formula & symmetry & case & method & remark & mean electron effective mass [electron masses] \\
\hline
rhombohedral K2H6GeO6 & No. 148 & - & DFT-LDA & - & 0.42 \\
orthorhombic TmCuS2 & No. 62 & - & r²SCAN & - & 0.76 \\
monoclinic Zn5CdTe5Se & No. 8 & - & GLLB-SC & - & 0.10 \\
monoclinic Sr2Ag2ZrS5 & No. 12 & - & r²SCAN & - & 0.57 \\
monoclinic C5H12ClNO2 & No. 4 & - & r2SCAN+rVV10 & - & 6.00 \\
monoclinic Ba2Mg2Sb3 & No. 12 & ε_[001] = -0.5%, uniaxial & r²SCAN & - & 0.46 \\
cubic Na9AsTe3 & No. 221 & - & HSE & - & 0.21 \\
CsK2Tl3F6 & C2/m & - & r²SCAN & - & 0.84 \\
orthorhombic EuAg2SiSe4 & No. 23 & - & r2SCAN+rVV10 & - & 0.23 \\
monoclinic La2SiO5 (lanthanum oxyorthosilicate) & No. 15 & biaxially strained by +1.5% in the (001) plane & AM05 & - & 0.82 \\
monoclinic CrSO4·3H2O & No. 9 & - & r2SCAN+U & - & 15.00 \\
monoclinic K3Ca2NbO6 & No. 12 & - & r²SCAN & - & 1.30 \\
orthorhombic Mn6O7F5 & No. 38 & - & r2SCAN+U & - & 1.40 \\
Cs3NbO4 & Imm2 & - & GGA-PBEsol & - & 0.53 \\
ScTaO4 & C2/m & - & r²SCAN & - & 0.94 \\
rhombohedral ordered Ba0.5Sr0.5S & No. 160 & - & r2SCAN+rVV10 & - & 0.61 \\
rhombohedral ZrBr2 (zirconium dibromide) & No. 160 & - & r2SCAN+rVV10 & - & 0.69 \\
trigonal PbMg2Cl6 & No. 162 & - & TASK & - & 0.93 \\
C13H15FN2O3 & P-1 & - & r2SCAN+rVV10 & - & 26.00 \\
orthorhombic Cs2RbPbBr5 & No. 71 & - & r2SCAN+rVV10 & - & 0.29 \\
triclinic YS2Br2 & No. 2 & - & r2SCAN+rVV10 & - & 8.10 \\
tetragonal MgCu2TiS4 & No. 82 & - & HSE & doubtful & 1.16 \\
NaTlMnBr4 & P21/m & - & r2SCAN+U+rVV10 & - & 1.70 \\
triclinic Na4TeO5 & No. 2 & - & r²SCAN & - & 0.48 \\
monoclinic MgZn3Hg2S5Se & No. 8 & - & DFT-LDA & - & 0.09 \\
monoclinic ordered Cs2PdTe1.5Se0.5 & No. 6 & - & r²SCAN & - & 0.80 \\
orthorhombic ordered Cs0.5Li0.5LaS2 & No. 63 & - & r2SCAN+rVV10 & - & 0.77 \\
orthorhombic RbWSbO6 & No. 46 & - & r²SCAN & - & 2.10 \\
orthorhombic PbTcO4Cl & No. 31 & - & r²SCAN & - & 4.60 \\
tetragonal CeNdO2Cl2 & No. 99 & - & r2SCAN+U & - & 2.00 \\
orthorhombic Rb5SmO4 & No. 59 & - & r2SCAN+rVV10 & - & 0.47 \\
monoclinic Ag2GaBTe2Se2 & No. 5 & - & r²SCAN & - & 0.12 \\